Calculated properties

compound & space group & theory & Im ε_inter at ħω = 0.5 eV & Im ε_inter at ħω = 0.75 eV & Im ε_inter at ħω = 1 eV & Im ε_inter at ħω = 1.25 eV & Im ε_inter at ħω = 1.5 eV & Im ε_inter at ħω = 2 eV \\
\hline
Mg5Au4Bi & P4/mmm & r²SCAN & 135 & 62 & 32 & 27 & 25 & 12 \\